1. PbAl2ZrO6 (lead aluminum zirconium oxide) (space group Imm2): MACE-MPA-0+D3(BJ) (machine-learned potential) unit cell volume 215.2 Å³, number of atoms in the cell 20
2. Ba-Co-Al compound BaCo2Al9 (space group P6/mmm): r2SCAN unit cell volume 212.4 Å³, number of atoms in the cell 12, volume per atom 17.70 Å³
3. W2MoS4Se2 (space group P-6m2): rev-vdW-DF2 unit cell volume (9 atoms) 174.2 Å³
4. Rb2SiS3 (space group C2/m): r2SCAN+rVV10 unit cell volume (Z = 4) 696.5 Å³
5. Ag2HgSiSe4 (space group Pc): r2SCAN+rVV10 unit cell volume (16 atoms) 404.5 Å³
6. KNbO3 (potassium niobium oxide) (space group R-3): PBEsol unit cell volume (hexagonal axes) 450.3 Å³, number of formula units Z 6
7. CaZrN2 (calcium zirconium nitride) (space group P4/nmm): PET-OMat-S (machine-learned potential) unit cell volume 130.1 Å³, number of formula units Z 2
8. Al2O3 (aluminum oxide) (space group R-3): PBE unit cell volume (hexagonal axes) 276.3 Å³, number of atoms in the cell 30